Calculations on Cd4S3Se [P3m1] with PBE yield a cell volume V of 216.5 Å³, a number of atoms in the cell of 8 and a volume per atom of 27.07 Å³.
Calculations on K2NaGaAs2 (potassium sodium gallium arsenide) [Ibam] with PET-MAD-S 1.6+D3(BJ) (machine-learned potential) yield a volume of the conventional unit cell of 635.3 Å³, a number of formula units Z of 4 and a volume per atom of 26.47 Å³.
With LDA, we obtain for Ge3Nb2Si5W2 [P4mm] a volume of the conventional unit cell (12 atoms) of 170.4 Å³ and a volume per atom of 14.20 Å³.
With r2SCAN+rVV10, we obtain for Zn15SnTe16 [I-43m] a cell volume V of 1860 Å³ and a number of atoms in the cell of 64.